{"formula": "Sr₂Cr₃As₂O₂", "sg": "I-4m2, tetragonal", "xc": "GGA-PBEsol", "cell volume V (18 atoms) [Å³]": 288.0}
{"formula": "Sc₃CuPt", "sg": "P2/m, monoclinic", "xc": "r²SCAN", "volume of the conventional unit cell [Å³]": 200.4, "number of atoms in the cell": 10}
{"formula": "Ru₃Co", "sg": "Immm, orthorhombic", "xc": "GGA-PBEsol", "remark": "doubtful: it relaxed to a cell whose proportions differ from the given one's by over 8%", "unit-cell volume [Å³]": 102.7, "number of formula units Z": 2}
{"formula": "Nb2HfO6", "sg": "P42/mnm", "xc": "SevenNet-0 (machine-learned potential)", "cell volume (Z = 2) [Å³]": 224.7}
{"formula": "TlNpO₃", "sg": "P4/mbm, tetragonal", "xc": "r²SCAN", "cell volume [Å³]": 163.5, "number of atoms in the cell": 10, "volume per atom [Å³]": 16.35}
{"formula": "ScNb₃Fe₈", "sg": "P3m1, trigonal", "xc": "r²SCAN", "unit-cell volume (Z = 1) [Å³]": 167.0, "volume per atom [Å³]": 13.92}
{"formula": "Hf(HPO₃)₂", "sg": "P2₁/c, monoclinic", "xc": "r²SCAN+rVV10", "conventional cell volume [Å³]": 274.6, "number of formula units Z": 2}
{"formula": "ordered AlP₀.₇₅As₀.₂₅", "sg": "Amm2, orthorhombic", "xc": "GFN1-xTB (tight binding)", "cell volume V [Å³]": 342.7, "number of atoms in the cell": 16, "volume per atom [Å³]": 21.42}
{"formula": "Li₂HfO₃ (lithium metahafnate)", "sg": "C2/m, monoclinic", "xc": "GGA-PBEsol", "conventional cell volume [Å³]": 241.3, "number of atoms in the cell": 24}
{"formula": "TiV₂Ru", "sg": "F-43m, cubic", "xc": "PET-MAD-S 1.6 (machine-learned potential)", "unit cell volume [Å³]": 223.4, "number of formula units Z": 4, "volume per atom [Å³]": 13.96}
{"formula": "ordered MoAs₀.₅P₁.₅", "sg": "Cm, monoclinic", "xc": "r²SCAN", "unit cell volume (12 atoms) [Å³]": 183.6}
{"formula": "AuI (gold monoiodide)", "sg": "Cmcm, orthorhombic", "xc": "r²SCAN+D3(BJ)", "remark": "doubtful: it relaxed to a cell whose proportions differ from the given one's by over 8%", "unit-cell volume (Z = 4) [Å³]": 270.9}
{"formula": "Ga₄PAs₂Sb", "sg": "P-4m2, tetragonal", "xc": "r²SCAN", "volume of the unit cell [Å³]": 188.1, "number of formula units Z": 1, "volume per atom [Å³]": 23.51}
{"formula": "Hf₄AuGeN₂", "sg": "P-6m2, hexagonal", "xc": "GGA-PBEsol", "cell volume (Z = 1) [Å³]": 121.7}
{"formula": "CaAl2O4", "sg": "P21/m", "xc": "SevenNet-0 (machine-learned potential)", "unit cell volume [Å³]": 149.5, "number of formula units Z": 2, "volume per atom [Å³]": 10.68}
{"formula": "Cd₂AuAg", "sg": "Fm-3m, cubic", "xc": "GGA-PBEsol", "cell volume [Å³]": 290.2, "number of formula units Z": 4}
{"formula": "TlVPS₅", "sg": "C2/m, monoclinic", "xc": "r²SCAN", "volume of the conventional unit cell [Å³]": 786.9, "number of atoms in the cell": 32}
{"formula": "Sc₂ZrInO", "sg": "P4/mmm, tetragonal", "xc": "MS-PBEl", "volume of the conventional unit cell (Z = 1) [Å³]": 89.83}
{"formula": "CdInSbTe", "sg": "R3m, rhombohedral", "xc": "r²SCAN+rVV10", "cell volume V (hexagonal axes, Z = 3) [Å³]": 416.2}
{"formula": "In2Al3P4As", "sg": "R3m", "xc": "r²SCAN+rVV10", "volume of the unit cell (hexagonal axes) [Å³]": 684.0, "number of formula units Z": 3}
{"formula": "MgP₂O₆ (magnesium metaphosphate)", "sg": "C2/c, monoclinic", "xc": "r²SCAN+rVV10", "cell volume V [Å³]": 832.3, "number of formula units Z": 8}
{"formula": "ordered Cs₀.₂₅Li₀.₇₅Cl", "sg": "Cmmm, orthorhombic", "xc": "HSE", "conventional cell volume (16 atoms) [Å³]": 380.8}
{"formula": "MoRe₂B", "sg": "Cmcm, orthorhombic", "xc": "GGA-PBEsol", "volume of the unit cell [Å³]": 198.4, "number of formula units Z": 4}
{"formula": "YMn3Al9", "sg": "C2/m", "xc": "r²SCAN", "unit cell volume [Å³]": 386.8, "number of formula units Z": 2}